Calculated properties

In3Sn [Pm-3m, no. 221] / HISS / calculated Eg: 0.0 eV; vs measured: In3Sn (I4/mmm): band gap 0 eV (a metal, no gap)
Ag5Se2Cl [C2/m, no. 12], +1.6% biaxial strain parallel to (001) / HSE06 / calculated Eg: 1.5 eV
Ga0.65Sc0.35TaO4 [P2/c, no. 13], randomly substituted solid solution / HSE06 / calculated Eg: 5.2 eV
SrAuAs [P-6m2, no. 187], P = 0.5 GPa / vdW-DF3-opt2 / calculated Eg: 0.0 eV
Cu2FeGeSe4 [I-42m, no. 121] / HSE06 / calculated Eg: 1.3 eV
Cd2Al2Se5 [P-3m1, no. 164] / rVV10 (remark: doubtful: the gap is so narrow that the bands may be crossed or inverted) / calculated Eg: 0.1 eV
CaAgZn [Pnma] / r²SCAN / calculated Eg: 0.0 eV
Hf2Ti2Cd2AlGa [Pmm2, no. 25] / HSE06 / calculated Eg: 0.0 eV
CsRbCa2Sb2 [P4mm, no. 99] / mBJ+SOC / calculated Eg: 2.2 eV
Ba2SiTeSe3 [P21/m, no. 11] / PBEsol / calculated Eg: 1.7 eV
HfZrSe2Te2 [P-3m1] / HSEsol / calculated Eg: 0.0 eV
Ta3SeI3Br4 [P3m1, no. 156] / HSE06 / calculated Eg: 1.5 eV